Calculated properties

[hybrid DFT (HSE06)] Y2O3, Mg migration by the interstitial mechanism, bixbyite, charge +2 (remark: this method missed its lab check): E_m (3D) = 1.10 eV
[r²SCAN+U+rVV10] Cl6 Co2 Fe1 in No. 72: average Bader volume of Co = 12.7 Å³, average Bader volume of Fe = 13.2 Å³, average Bader volume of Cl = 31.7 Å³
[DFT (r2SCAN)] Co2 Hf1 Zr8 in No. 2: Hf-5d N(E_F) per eV per Hf atom = 0.90, Zr-4d N(E_F) per eV per Zr atom = 0.83, Co-3d N(E_F) per eV per Co atom = 0.59
[DFT (PBEsol)] Rb1 Rh1 S2 in No. 166: incompressibility = 72 GPa